Computed values

AuPtY2 (#11) was studied in r²SCAN, where its Drude plasma energy ħΩ_p equals 3.93 eV, its vF,rms equals 4.89 ×10⁵ m/s, its electrical resistivity times electron MFP equals 16.9 ×10⁻¹⁶ Ω m², its smallest intraband plasma frequency equals 3.20 eV, its maximum plasma energy ħω_p equals 4.43 eV and its best-axis ρλ equals 13.8 ×10⁻¹⁶ Ω m².
Within r²SCAN, CaAu2Sb (Pmmm) is found to have a Drude plasma energy ħΩ_p of 4.98 eV, a vF,rms of 10.1 ×10⁵ m/s, an electrical resistivity times electron MFP of 21.0 ×10⁻¹⁶ Ω m², a smallest intraband plasma frequency of 3.01 eV, a maximum plasma energy ħω_p of 6.03 eV and a best-axis ρλ of 15.4 ×10⁻¹⁶ Ω m².
Within r²SCAN, Au3Ir2Hf3 (#189) is found to have a Drude plasma energy ħΩ_p of 3.48 eV, a vF,rms of 4.27 ×10⁵ m/s, an electrical resistivity times electron MFP of 19.0 ×10⁻¹⁶ Ω m², a smallest intraband plasma frequency of 2.99 eV, a maximum plasma energy ħω_p of 3.70 eV and a best-axis ρλ of 16.9 ×10⁻¹⁶ Ω m².
TcCeSi (#62) was studied in r²SCAN, where its Drude plasma energy ħΩ_p equals 2.32 eV, its vF,rms equals 1.76 ×10⁵ m/s, its electrical resistivity times electron MFP equals 17.5 ×10⁻¹⁶ Ω m², its smallest intraband plasma frequency equals 1.61 eV, its maximum plasma energy ħω_p equals 2.71 eV and its best-axis ρλ equals 13.8 ×10⁻¹⁶ Ω m².
Zn6AgCo (#123) was studied in r²SCAN, where its Drude plasma energy ħΩ_p equals 6.52 eV, its vF,rms equals 10.4 ×10⁵ m/s, its electrical resistivity times electron MFP equals 13.5 ×10⁻¹⁶ Ω m², its smallest intraband plasma frequency equals 5.92 eV, its maximum plasma energy ħω_p equals 6.81 eV and its best-axis ρλ equals 12.2 ×10⁻¹⁶ Ω m².
Within r²SCAN, SnAl2AgBa (#107) is found to have a Drude plasma energy ħΩ_p of 3.91 eV, a vF,rms of 7.27 ×10⁵ m/s, an electrical resistivity times electron MFP of 25.3 ×10⁻¹⁶ Ω m², a smallest intraband plasma frequency of 1.64 eV, a maximum plasma energy ħω_p of 4.65 eV and a best-axis ρλ of 18.1 ×10⁻¹⁶ Ω m².
Within r²SCAN, CrTa3 (#123) is found to have a Drude plasma energy ħΩ_p of 6.42 eV, a vF,rms of 5.03 ×10⁵ m/s, an electrical resistivity times electron MFP of 6.32 ×10⁻¹⁶ Ω m², a smallest intraband plasma frequency of 4.72 eV, a maximum plasma energy ħω_p of 7.12 eV and a best-axis ρλ of 5.09 ×10⁻¹⁶ Ω m².
BiSnAg2 (#57) was studied in r2SCAN+rVV10, where its Drude plasma energy ħΩ_p equals 5.69 eV, its vF,rms equals 9.08 ×10⁵ m/s, its electrical resistivity times electron MFP equals 14.7 ×10⁻¹⁶ Ω m², its smallest intraband plasma frequency equals 5.40 eV, its maximum plasma energy ħω_p equals 6.07 eV and its best-axis ρλ equals 13.3 ×10⁻¹⁶ Ω m².
FeTi6Si2 (#189) was studied in r²SCAN, where its Drude plasma energy ħΩ_p equals 2.50 eV, its vF,rms equals 2.18 ×10⁵ m/s, its electrical resistivity times electron MFP equals 19.2 ×10⁻¹⁶ Ω m², its smallest intraband plasma frequency equals 1.95 eV, its maximum plasma energy ħω_p equals 3.33 eV and its best-axis ρλ equals 13.0 ×10⁻¹⁶ Ω m².
LaPdSnGe (Cmcm) was studied in r²SCAN, where its Drude plasma energy ħΩ_p equals 4.14 eV, its vF,rms equals 6.23 ×10⁵ m/s, its electrical resistivity times electron MFP equals 19.2 ×10⁻¹⁶ Ω m², its smallest intraband plasma frequency equals 2.54 eV, its maximum plasma energy ħω_p equals 4.82 eV and its best-axis ρλ equals 13.8 ×10⁻¹⁶ Ω m².
Al3Ni2Mg (#123) was studied in r²SCAN, where its Drude plasma energy ħΩ_p equals 6.00 eV, its vF,rms equals 7.37 ×10⁵ m/s, its electrical resistivity times electron MFP equals 10.4 ×10⁻¹⁶ Ω m², its smallest intraband plasma frequency equals 5.08 eV, its maximum plasma energy ħω_p equals 6.41 eV and its best-axis ρλ equals 8.93 ×10⁻¹⁶ Ω m².
Within r²SCAN, Zr5Hf2Sc2 (#12) is found to have a Drude plasma energy ħΩ_p of 3.58 eV, a vF,rms of 2.91 ×10⁵ m/s, an electrical resistivity times electron MFP of 12.0 ×10⁻¹⁶ Ω m², a smallest intraband plasma frequency of 2.94 eV, a maximum plasma energy ħω_p of 4.26 eV and a best-axis ρλ of 8.55 ×10⁻¹⁶ Ω m².
ZnFeMnN (#160) was studied in r²SCAN, where its Drude plasma energy ħΩ_p equals 2.78 eV, its vF,rms equals 2.52 ×10⁵ m/s, its electrical resistivity times electron MFP equals 19.5 ×10⁻¹⁶ Ω m², its smallest intraband plasma frequency equals 2.59 eV, its maximum plasma energy ħω_p equals 2.87 eV and its best-axis ρλ equals 17.9 ×10⁻¹⁶ Ω m².
Within r²SCAN, PtRuNiTa (#47) is found to have a Drude plasma energy ħΩ_p of 3.95 eV, a vF,rms of 4.78 ×10⁵ m/s, an electrical resistivity times electron MFP of 17.0 ×10⁻¹⁶ Ω m², a smallest intraband plasma frequency of 3.21 eV, a maximum plasma energy ħω_p of 4.93 eV and a best-axis ρλ of 11.6 ×10⁻¹⁶ Ω m².
Within r²SCAN, In2NbTi3 (#164) is found to have a Drude plasma energy ħΩ_p of 2.57 eV, a vF,rms of 2.55 ×10⁵ m/s, an electrical resistivity times electron MFP of 19.8 ×10⁻¹⁶ Ω m², a smallest intraband plasma frequency of 2.49 eV, a maximum plasma energy ħω_p of 2.61 eV and a best-axis ρλ of 19.3 ×10⁻¹⁶ Ω m².
Within r²SCAN, Ga2PtZr2 (#12) is found to have a Drude plasma energy ħΩ_p of 3.12 eV, a vF,rms of 2.93 ×10⁵ m/s, an electrical resistivity times electron MFP of 16.7 ×10⁻¹⁶ Ω m², a smallest intraband plasma frequency of 2.44 eV, a maximum plasma energy ħω_p of 3.48 eV and a best-axis ρλ of 13.2 ×10⁻¹⁶ Ω m².
U3Si (Pm-3m) was studied in r²SCAN, where its Drude plasma energy ħΩ_p equals 4.57 eV, its vF,rms equals 3.01 ×10⁵ m/s, its electrical resistivity times electron MFP equals 8.20 ×10⁻¹⁶ Ω m² and its current spin polarisation P equals -37 %.
Within r²SCAN, Ta3SiS6 (#193) is found to have a Drude plasma energy ħΩ_p of 2.63 eV, a vF,rms of 4.45 ×10⁵ m/s, an electrical resistivity times electron MFP of 32.4 ×10⁻¹⁶ Ω m², a smallest intraband plasma frequency of 1.12 eV, a maximum plasma energy ħω_p of 3.12 eV and a best-axis ρλ of 23.3 ×10⁻¹⁶ Ω m².
TiCoAl (Pnma) was studied in r²SCAN, where its Drude plasma energy ħΩ_p equals 2.62 eV, its vF,rms equals 2.57 ×10⁵ m/s, its electrical resistivity times electron MFP equals 20.0 ×10⁻¹⁶ Ω m², its smallest intraband plasma frequency equals 2.25 eV, its maximum plasma energy ħω_p equals 2.91 eV and its best-axis ρλ equals 16.4 ×10⁻¹⁶ Ω m².
Zr2CrCo3 (R-3m) was studied in r²SCAN, where its Drude plasma energy ħΩ_p equals 3.27 eV, its vF,rms equals 2.83 ×10⁵ m/s, its electrical resistivity times electron MFP equals 13.8 ×10⁻¹⁶ Ω m², its smallest intraband plasma frequency equals 3.16 eV, its maximum plasma energy ħω_p equals 3.32 eV and its best-axis ρλ equals 13.3 ×10⁻¹⁶ Ω m².
AlInAg3 (#14) was studied in r²SCAN, where its Drude plasma energy ħΩ_p equals 6.11 eV, its vF,rms equals 9.33 ×10⁵ m/s, its electrical resistivity times electron MFP equals 13.4 ×10⁻¹⁶ Ω m², its smallest intraband plasma frequency equals 5.95 eV, its maximum plasma energy ħω_p equals 6.33 eV and its best-axis ρλ equals 12.3 ×10⁻¹⁶ Ω m².
Within r²SCAN, RuMnCr (#74) is found to have a Drude plasma energy ħΩ_p of 3.87 eV, a vF,rms of 2.76 ×10⁵ m/s, an electrical resistivity times electron MFP of 10.2 ×10⁻¹⁶ Ω m², a smallest intraband plasma frequency of 3.21 eV, a maximum plasma energy ħω_p of 4.16 eV and a best-axis ρλ of 8.91 ×10⁻¹⁶ Ω m².
Within r²SCAN, Ti4CoS8 (#12) is found to have a Drude plasma energy ħΩ_p of 2.05 eV, a vF,rms of 3.06 ×10⁵ m/s, an electrical resistivity times electron MFP of 37.3 ×10⁻¹⁶ Ω m², a smallest intraband plasma frequency of 1.24 eV, a maximum plasma energy ħω_p of 2.35 eV and a best-axis ρλ of 28.9 ×10⁻¹⁶ Ω m².
Within r²SCAN, RhNiGe2 (#31) is found to have a Drude plasma energy ħΩ_p of 3.51 eV, a vF,rms of 4.56 ×10⁵ m/s, an electrical resistivity times electron MFP of 21.7 ×10⁻¹⁶ Ω m², a smallest intraband plasma frequency of 2.65 eV, a maximum plasma energy ħω_p of 4.78 eV and a best-axis ρλ of 13.6 ×10⁻¹⁶ Ω m².